Simulation summary

CuHg2InS4 (Pmn21), In on Cu's site, in the growth that favours it most by r²SCAN with HSE06 band edges (remark: further charges may be stable) → formation energy (EF = Eg/2) -0.14 eV
t-HfO2, C at an interstitial site, at the defect's most favorable μ limit by r²SCAN with HSE06 band edges → formation energy (EF = Eg/2) 4.46 eV